First-principles data

Within DFT-HSE06, TlMgBr3 in R-3 is found to have a calculated minimum direct energy gap of 4.35 eV.